DFT results

NbGaSi (Cmcm) was studied in r2SCAN, where its CIELAB lightness L* equals 76, its color coordinate a* equals -1, its color parameter b* equals 1 and its C*ab equals 1.
Within G₀W₀@HSE06 with spin-orbit coupling, NaLiGaGe (P-3m1) (start: HSE06) is found to have an energy margin of the topological classification (G0W0) of 0.02 eV, an E_inv (G0W0, negative for inverted bands) of 0.02 eV and a lasting inversion energy E_inv at the G_0W_0 level of 0.02 eV.
A Sb monovacancy in LaPdSbO6 (P312) was studied in r2SCAN with HSE06 band edges, where its unpaired-electron count n_unp at a net charge of +2 equals 1, its unpaired-electron count n_unp at a net charge of 0 equals 1, its unpaired-electron count n_unp at a net charge of -1 equals 2, its unpaired-electron count n_unp at a net charge of -2 equals 1 and its unpaired-electron count n_unp at a net charge of -3 equals 0.00.
CeZn5 (P6/mmm) was studied in r2SCAN, where its cerium 5d density of states at the Fermi energy per eV per cerium atom equals 0.77, its cerium 4f density of states at the Fermi energy per eV per cerium atom equals 0.64 and its zinc 3d density of states at the Fermi energy per eV per zinc atom equals 0.007.
Within r2SCAN and r2SCAN+rVV10, AgIn3Se5 (P1) (remark: signs depend on the cell's orientation) is found to have an ionic contribution to the electro-optic coefficient r62 of -0.96 pm/V, an ionic contribution to the electro-optic coefficient r21 of -0.83 pm/V, an ionic contribution to the electro-optic coefficient r53 of 1.26 pm/V, an ionic contribution to the electro-optic coefficient r41 of 0.64 pm/V, an ionic contribution to the electro-optic coefficient r63 of 0.68 pm/V and an ionic contribution to the electro-optic coefficient r31 of 0.87 pm/V.
ordered Nb0.5Ta0.5C (P4mm) was studied in r2SCAN, where its mass per unit volume equals 11.06 g cm⁻³, its average distance from each atom to its closest neighbor equals 2.217 Å, its a equals 3.161 Å, its lattice constant c equals 13.44 Å and its mean bond length between the Nb site and its 6 nearest neighbours equals 2.244 Å.
Within optB86b-vdW, Rh3Ru (Pm-3m) is found to have a softest optical mode frequency at q = 0 (negative if unstable) of 174.3 cm-1.
Zr6RuSi2 (P-62m) was studied in WC, where its electronic density of states near the Fermi level (within about 0.2 eV) equals 1.104 states/eV per atom.
NbRh6In5 (Cmmm) was studied in r2SCAN, where its density of states at the Fermi level equals 0.38 per eV per atom.
Within r2SCAN+U, a neutral vanadium monovacancy in BaV4O9 (P2/c) (4g position, fractional coordinates 0.43, 0.25, 0.05, V-rich chemical potential) is found to have a net magnetic moment change Δμ of 1 μ_B.
Ba2AuZn7 (P-4m2) was studied in r2SCAN, where its unscreened Drude plasma energy equals 4.42 eV, its minimum unscreened plasma energy over polarizations equals 3.72 eV, its lowest plasmon frequency equals 9.78 eV, its localized surface plasmon resonance quality factor −ε1/ε2 at 633 nm equals 0.77, its solar-weighted absorptance of an optically thick sample equals 30 % and its T_vis of a 10 nm film equals 30 %.
HfTaNiSi2 (C2/m) was studied in r2SCAN, where its B0 equals 202 GPa.
The (10-10) surface plane of Rb4BaI6 (R-3c) was studied in r2SCAN+rVV10, where its surface energy equals 0.21 J/m^2.
Within r2SCAN, a randomly mixed alloy of Y0.5Gd0.5VO4 (I41/amd) is found to have an alloy formation energy relative to the end members of 0.7 meV per atom, a regular-solution interaction parameter of 0.018 eV per shared site, a net spin moment ms of 0.00 μB/atom, a mass per unit volume of 4.87 g cm⁻³ and a (V − V_Vegard)/V_Vegard of 0.0 %.
MnTeF (P3m1) (keeping the MnSeF lattice) was studied in r2SCAN+SOC, where its calculated band gap equals 0.00 eV.
Ta-site W in baddeleyite-type TaON was studied in HSE06, where its emission bandwidth at room temperature for hole capture by a center of charge 0 equals 0.49 eV.
Sr2RhO4 (I41/acd) was studied in r2SCAN, where its strontium 4d density of states at the Fermi energy per eV per strontium atom equals 0.041, its rhodium 4d density of states at the Fermi energy per eV per rhodium atom equals 1.48 and its oxygen 2p density of states at the Fermi energy per eV per oxygen atom equals 0.24.
Within r2SCAN+rVV10 with HSE06 band edges, Se-site N in Al2TeSe2 (I41md) (Δμ at the growth limit of lowest defect ΔHf) (remark: further charges may be stable) is found to have an energy of defect formation with the Fermi level at the gap centre of 1.33 eV.
Ba3Mg2Cu2P4 (P-3m1) was studied in r2SCAN, where its Pugh's ratio B/G equals 1.47, its longitudinal sound velocity equals 5.03 km/s, its transverse elastic wave velocity vt equals 3.01 km/s, its Debye sound velocity vD equals 3.33 km/s, its Debye temperature equals 343 K and its lower limit of lattice thermal conductivity equals 0.74 W/m·K.
Within PBEsol, Cs2K2ZnP2 (R-3m) is found to have a softest optical mode frequency at q = 0 (negative if unstable) of 40.57 cm-1.
Within HISS, the (110) surface plane of Y2Sc2AlN5 (C2/m) (12.1 Å slab) is found to have a calculated smallest valence-to-conduction band gap at the same k-point of 1.657 eV.
Fe7Al3 (R-3m) was studied in r2SCAN, where its calculated band gap equals 0.00 eV.
Zr2S3 (C2/m) was studied in PBEsol, where its E_form equals -1.74 eV atom⁻¹.
Within r2SCAN, Co2Ni3Pt4 (C2/m) is found to have a cobalt 3d density of states at the Fermi energy per eV per cobalt atom of 0.91, a nickel 3d density of states at the Fermi energy per eV per nickel atom of 0.83 and a platinum 5d density of states at the Fermi energy per eV per platinum atom of 0.42.
Within r2SCAN, K2NiF4-type Rb2MgF4 (300 K) is found to have an a-axis lattice thermal conductivity of a single 100 nm grain of 3.1 W/m·K, an intragrain lattice thermal conductivity along b for a grain size of 100 nm of 3.1 W/m·K and a single-grain lattice thermal conductivity κl (c axis, 100 nm grain) of 1.2 W/m·K.
Ba4Sr3MgSi4 (Pm) was studied in r2SCAN, where its calculated smallest valence-to-conduction band gap at the same k-point equals 0.321 eV.
Within r2SCAN, V3Cr (R-3m) is found to have an unscreened Drude plasma energy of 4.42 eV, a minimum unscreened plasma energy over polarizations of 4.11 eV, a lowest plasmon frequency of 9.97 eV, a solar-weighted absorptance of an optically thick sample of 37 %, a T_vis of a 10 nm film of 15 % and a hyperbolic bandwidth of 0.00 eV.
Within r2SCAN+rVV10, a-Si0.7Al0.3O1.105N0.497 (remark: a learned potential made the glass) is found to have an average Z*(Al) of 2.77 e, an average Z*(N) of -2.14 e, an average Z*(O) of -1.82 e and an average Z*(Si) of 3.22 e.
Mn4Zn5 (I4/mmm) was studied in r2SCAN, where its unscreened Drude plasma energy equals 4.30 eV, its minimum unscreened plasma energy over polarizations equals 3.85 eV, its lowest plasmon frequency equals 13.30 eV, its solar-weighted absorptance of an optically thick sample equals 42 %, its T_vis of a 10 nm film equals 21 % and its hyperbolic bandwidth equals 0.00 eV.
Within r2SCAN with HSE06 band edges, Na-site Tb in Na8Ga2O7 (P21/c) (lattice site 4e (0.39, 0.74, 0.47), growth environment where the defect forms most readily) (remark: further charges may be stable) is found to have a formation energy E_f of the defect with charge +2 for a Fermi level at the top of the valence band of -4.45 eV.
Within HSE06, Ho3YN4 (Pm-3m) (remark: 4f levels left out) is found to have a calculated band gap of 0.95 eV.
Mg on Al's site next to a vacancy of Al in alpha-Al2O3 (R-3c) was studied in HSE06 (remark: Mg_Al–v_Al(+2) can rearrange into a lower defect; the host may rearrange around Mg_Al–v_Al(+2); Mg_Al–v_Al(+1) can rearrange into a lower defect; the host may rearrange around Mg_Al–v_Al(+1); Mg_Al–v_Al can rearrange into a lower defect), where its double donor level (2+/+) above Ev equals 0.52 eV and its double donor level (2+/+) below Ec equals 7.59 eV.